Simulation summary

Q: What does r2SCAN+rVV10 give for monoclinic Ti<sub>5</sub>Fe<sub>2</sub>Ru<sub>8</sub>Sn<sub>2</sub>Si<sub>3</sub> (C2/m, No. 12)?
A: The shear modulus is 139 GPa and the Young's modulus is 352 GPa.

Task: estimate the DFT (r2SCAN) result for tetragonal Ba<sub>3</sub>Cu<sub>2</sub>O<sub>4</sub>F<sub>2</sub> (I4/mmm, No. 139).
Answer: shear modulus 45.2 GPa, Young's modulus 117 GPa, Poisson ratio 0.29, density 6.19 g/cm³, hydrostatic bulk modulus 93.1 GPa and universal anisotropy index 0.57

Q: What does PET-OMat-S (machine-learned potential) give for BaIrNiCu (R3m) (+1.6% biaxial strain in the (0001) plane, other dimensions held)?
A: The lowest optical phonon at the zone centre (negative if imaginary) is 46.05 cm⁻¹.

Task: estimate the DFT (r2SCAN) result for tetragonal SmRh<sub>2</sub>Ge<sub>2</sub> (I4/mmm, No. 139).
Answer: width of hyperbolic range 0.00 eV and mean interband ε2 from 800 to 2500 nm 30

Task: estimate the DFT (r2SCAN) result for monoclinic AgCu<sub>2</sub>PdF<sub>8</sub> (C2/m, No. 12).
Answer: formation energy -1.59 eV/atom

Q: What does DFT (r2SCAN) give for orthorhombic Co<sub>2</sub>MnS<sub>4</sub> (Imma, No. 74)?
A: The shear modulus is 47.2 GPa, the Young's modulus is 120 GPa, the Poisson ratio is 0.27, the density is 4.47 g/cm³, the hydrostatic bulk modulus is 85.2 GPa and the universal anisotropy index is 0.18.

Task: estimate the DFT (r2SCAN) result for tetragonal MgGdPtGe<sub>2</sub> (I-4m2, No. 119).
Answer: density of states within about 0.2 eV of the Fermi level 0.219 states/eV per atom, spin polarisation near the Fermi level -16.74 %, shear modulus (Hill average) 57.53 GPa, Young's modulus (Hill average) 146.0 GPa, elastic constant C11 169.4 GPa and elastic constant C12 66.32 GPa

Q: What does evGW@r2SCAN give for monoclinic Zn<sub>2</sub>PbSeS<sub>3</sub> (Cm, No. 8)?
A: The calculated smallest direct gap is 1.720 eV.